Calculated properties

Q: What does HSE06 give for the point defect P_Se (site 4 of 8) in a sheet of Zr₂Hf₃S₂Se₈ (6.25% P) (remark: doubtful: the k-mesh, or the interpolation on it, may be too coarse)?
A: The work function is 6.2 eV.

Q: What does r2SCAN give for the orthorhombic InZnZrMg(001) surface (#47) (terminated by ZrIn over MgZn)?
A: The work function is 4.1 eV.

Task: estimate the r2SCAN result for the cubic ZnCa₃O(211) surface (#221).
Answer: work function 2.8 eV

Q: What does r2SCAN give for the monoclinic OsCa₂NaO₆(10-2) surface (#14)?
A: The work function is 3.4 eV.

Q: What does r2SCAN give for the L10-ordered GaMn(101) surface (terminated by GaMn over GaMn)?
A: The work function is 4.5 eV.

Task: estimate the r2SCAN result for the antiperovskite SnYb₃O(100) surface (#221) (terminated by Yb₂O over YbSn).
Answer: work function 3.2 eV

Task: estimate the r2SCAN result for the tetragonal Ga₄CuIr₃Sr₂(112) surface (#115) (terminated by IrGa over Sr₂IrCuGa₂).
Answer: work function 3.7 eV

Q: What does rev-vdW-DF2 give for a (10-10)-oriented film of Pd₂LaMgGe₂ (about 8 Å thick (on the ordered crystal's own axes))?
A: The work function is 4.6 eV.

Q: What does r2SCAN give for the tetragonal Ga₃MgSr(101) surface (#119) (terminated by half a plane of Sr over Mg)?
A: The work function is 2.9 eV.

Q: What does r2SCAN give for the (0001) surface of BaPt5 (P6/mmm) (ending in BaPt2 over 3 Pt)?
A: The work function is 3.6 eV.

Q: What does r2SCAN give for the (10-11) surface of D019 Ti3Ga (P63/mmc) (ending in TiGa over 2 Ti)?
A: The work function is 4.0 eV.

Task: estimate the r2SCAN result for the hexagonal TlZnSm(20-23) surface (#194) (terminated by half a plane of Zn over Sm).
Answer: work function 3.5 eV